DFT results

| Formula | Symmetry | System | Method | Remark | Result |
|---|---|---|---|---|---|
| Ag1 Ti1 | Pmma, #51 | under biaxial strain of +2.4% in the (010) plane, other dimensions fixed | DFT (PBEsol) | - | lowest zone-center optical phonon frequency (negative if imaginary) 79.17 cm-1 |
| AgCu2MgO2(SeO4)2 | P1 | - | r2SCAN+U | - | θ_CW 28 K |
| Ca2 O8 Ta2 V1 | C2/c, #15 | - | r2SCAN+U | - | second-order elastic constant C46 -6.6 GPa |
| Er2Mo3O10(SeO3)2·H2O | P21/m, #11 | - | DFT (r2SCAN) | - | EFG V_zz (H) 3.50 ×10²¹ V/m²; hydrogen electric field gradient (EFG) asymmetry parameter 0.15; magnitude of e²qQ/h at the H site 0.242 MHz; max. NQR freq. (H) 0.191 MHz |
| cuprite Cu2O | - | pair made of the H interstitial and substitutional N on the O site (H_i–N_O) | hybrid DFT (HSE06) | the host may rearrange around H_i(-1) | binding energy E_b (positive means attraction) for E_F at the CBM 0.08 eV |
| CaTa2O6 | P4/mmm | on the lattice of SrTa2O6 | DFT (r2SCAN) | - | lowest zone-center optical phonon frequency (negative if imaginary) -58.28 cm-1; direction-averaged optical dielectric constant 4.702; zero-frequency electronic refractive index (directional average) 2.168 |
| Ca1 La1 Sb1 Te1 | R3m, #160 | - | r2SCAN+rVV10 | - | second-order elastic constant C11 84.4 GPa; second-order elastic constant C12 24.9 GPa; second-order elastic constant C13 31.9 GPa; second-order elastic constant C33 69.4 GPa; second-order elastic constant C44 35.3 GPa; second-order elastic constant C14 11.4 GPa |
| Ge2ON2 | Cc | - | DFT (r2SCAN) | - | hole mass m_h at 9 degrees from [10−1] 2.3 mₑ; hole mass along the b-axis 2.9 mₑ; hole mass m_h at 9 degrees from [101] 4.6 mₑ |
| K1 Li1 Te2 Zn1 | I-4m2, #119 | - | DFT (LDA) | - | electron effective mass 0.15 mₑ |
| Au1 Mg1 Pt1 Rh1 | Pmmm, #47 | - | DFT (r2SCAN) | - | crystal density 13.95 g/cm³; nearest-neighbor distance averaged over all atoms 2.776 Å; cell parameter a 3.900 Å; b lattice parameter 3.953 Å; c 4.009 Å; avg. NN distance at the Mg site (12 neighbors) 2.796 Å |
| ordered Cu2Cd0.5Zn0.5O4 | F-43m, #216 | - | DFT (r2SCAN) | - | net magnetization 0.57 μB per atom |
| Ba3 Ga1 O1 | Pm-3m, #221 | - | r2SCAN+rVV10 | - | plasma frequency 2.92 eV; rms band velocity at the Fermi level 3.91 ×10⁵ m/s; product of resistivity and mean free path 24.2 ×10⁻¹⁶ Ω m²; current spin polarisation P -51 % |
| Br5 Li1 Mn1 Tl2 | Cmc21, #36 | - | r2SCAN+U+rVV10 shifted to the HSE06 gap | - | long-wavelength limit of the optical refractive index n_∞ 2.07; high-frequency dielectric constant 4.28; index of refraction n for 589 nm light 2.15; optical birefringence (λ → ∞) 0.034; double refraction for 589 nm light 0.037; Abbe number 18 |
| LaMnInS3 | P21/m | - | r2SCAN+rVV10 | - | EFG V_zz (La) -6.63 ×10²¹ V/m²; lanthanum electric field gradient (EFG) asymmetry parameter 0.21; magnitude of e²qQ/h at the La site 33.0 MHz; max. NQR freq. (La) 7.05 MHz; EFG V_zz (Mn) 4.31 ×10²¹ V/m²; manganese electric field gradient (EFG) asymmetry parameter 0.77 |
| wurtzite InSb | - | sheared by +3% between the [0001] and [1-100] axes | SevenNet-0 (machine-learned potential) | - | lowest zone-center optical phonon frequency (negative if imaginary) 36.75 cm-1 |
| Ba2 O7 Sb2 | Imma, #74 | at T = 600 K | DFT (r2SCAN) | - | percentage ratio of third-order to harmonic forces under classical thermal sampling 21; percent of heat-carrying phonon scattering due to four-phonon processes 21; percentage contribution of tunneling to thermal conductivity 35 |
| Tm2Si2O7 | P-1 | - | DFT (r2SCAN) | - | energy separation between the two highest valence bands 0.08 eV |
| TiAl(101)/KCl(001) | - | - | r2SCAN+rVV10 with HSE06 band edges | - | E_c − E_F at the interface 1.78 eV |
| amorphous Sb12Te75Se13 | - | - | r2SCAN+rVV10 | a learned potential made the glass | mass per unit volume 5.699 g/cm³; modulus of elasticity 19.758 GPa; average coordination number 2.393; average distance between bonded atoms 2.818 Å; per-atom formation energy 0.065 eV per atom |
| Nb1 Sn2 | Fddd, #70 | spin-unpolarized | DFT (r2SCAN) | - | E_f -0.11 eV per atom |
| Ni4 Pt3 V1 | I4/mmm, #139 | - | DFT (r2SCAN) | - | 3d-projected electron count per V site in the occupied bands 3.8; occupied V 3d band center relative to the Fermi level -2.64 eV; 3d-projected electron count per Ni site in the occupied bands 8.8; occupied Ni 3d band center relative to the Fermi level -1.99 eV; 5d-projected electron count per Pt site in the occupied bands 9.0; occupied Pt 5d band center relative to the Fermi level -3.99 eV |
| CaH4C4O6 | C2221, #20 | - | DFT (r2SCAN) | - | second-order elastic constant C44 27.6 GPa; second-order elastic constant C55 11.7 GPa; second-order elastic constant C66 15.4 GPa |
| Ge1 Mn3 | Pm-3m, #221 | -3% uniaxial deformation along [001] | PBEsol+DMFT | - | highest long-lived on-site d-electron moment in the paramagnetic (PM) phase 2.085 μB; largest instantaneous d-electron local moment 2.692 μB |
| ordered Mg0.75Hg0.25O | P4/nmm, #129 | - | DFT (LDA) | - | density of states within about 0.4 eV of the Fermi energy 0.038 states/eV per atom |
| Ga2O3(10-11) (R-3c) on RuGe(100) (P213) | - | - | r2SCAN+rVV10 | - | work of separation 1.46 J/m^2; shortest distance across the interface 1.88 Å; interfacial dipole shift 1.17 eV |
| Ag3 La2 Y1 | P4/mmm, #123 | - | DFT (r2SCAN) | - | E_f -0.28 eV per atom |
| NiCr(PO4)2 | P21/m | - | r2SCAN+U | - | second-order elastic constant C11 143 GPa; second-order elastic constant C12 4.7 GPa; second-order elastic constant C13 35.5 GPa; second-order elastic constant C22 144 GPa; second-order elastic constant C23 1.9 GPa; second-order elastic constant C33 149 GPa |
| argutite (GeO2) | - | vacancy on the Ge sublattice (V_Ge) | r2SCAN with HSE06 band edges | further charges may be stable | emission FWHM at 300 K for electron capture in charge state -1 0.45 eV |
| (100) P2 S7 Zr1 surface | Fddd, #70 | S-terminated, with S and S beneath, from the bulk band edges | r2SCAN+rVV10 | - | valence band maximum below the vacuum level 6.52 eV |
| Eu1 P2 Zn2 | P-3m1, #164 | - | DFT (r2SCAN) | - | interband contribution to ε_2 at 3 eV 9.7; interband contribution to ε_2 at 5 eV 14 |
| Mg2 Ni3 Rh1 | P63/mmc, #194 | - | DFT (r2SCAN) | - | interband contribution to ε_2 at 3 eV 12; interband contribution to ε_2 at 5 eV 7.4 |
| Ag2CoGaF7 | Imma | - | r2SCAN+U | - | 4d-projected electron count per Ag site in the occupied bands 10; occupied Ag 4d band centre relative to the VBM -1.11 eV; 3d-projected electron count per Co site in the occupied bands 7.1; occupied Co 3d band centre relative to the VBM -2.20 eV; 4s-projected electron count per Ga site in the occupied bands 0.4; occupied Ga 4s band centre relative to the VBM -7.78 eV |